- Y6ScInN8 (P2/m): r2SCAN m_e* 0.28 mₑ
- amorphous Y0.9Ca0.1O1.45 on GaN: r2SCAN with hybrid band edges (remark: a learned potential made the glass; this method failed a lab check: barrier for electrons) electron tunneling barrier 1.35 eV
- TlCuHfS3 (Cmcm, no. 63), temperature: 900, carriers: electrons, doping: 19: r2SCAN's bands with HSE06's correction to the gap (with spin-orbit coupling) calculated fundamental gap including spin–orbit effects 1.73 eV
- film of PdCoO2(0001) on Pd4Se(110): r2SCAN+rVV10 interfacial work of separation 3.70 J/m^2, smallest cross-interface atomic separation 2.62 Å, contact potential -0.24 eV
- In2Ga2BAs5 (I-4m2), P substituting for As (next to 4 Ga), 1 in 25: PBEsol substitution energy E_sub -0.17 eV
- Ta2VN3 (R32, no. 155): PBEsol bulk modulus 357 GPa
- Ba2LaTaO6 (C2/m, no. 12), (1 1 -1) facet, top layer O, then LaTaO2 and, on the other side, top layer O, then 2 Ba: r2SCAN averaged surface energy E_surf 0.92 J/m^2, energy of occupied surface states above the valence band maximum 0.49 eV, isotropic part of the mean tensile surface stress 1.2 N/m
- Hf3Ga3Al (Cmcm, no. 63): r2SCAN calculated band gap 0.00 eV
- TiWCo2Si4 (P2/m, no. 10): PET-OMat-S (machine-learned potential) bulk modulus 169 GPa
- RhPt2Ge3 (R-3c, no. 167): r2SCAN Drude plasma frequency 6.59 eV, v_F,rms 8.45 ×10⁵ m/s, figure of merit ρ_0λ 10.1 ×10⁻¹⁶ Ω m², plasma frequency along the direction where it is lowest 5.54 eV, largest intraband plasma frequency 7.06 eV, ρ × λ (best axis) 8.87 ×10⁻¹⁶ Ω m²
- MoO3 (P21/c): r2SCAN+U+rVV10 crystallographic density D_x 4.74 g/cm^3 [observed: MoO3 (Pnma): density 4.69 g/cm³ (298 K)]
- PdU2S4 (Fdd2): PBEsol+U, of the electrons alone, at long wavelengths birefringence 0.765, refractive index (RI) 3.825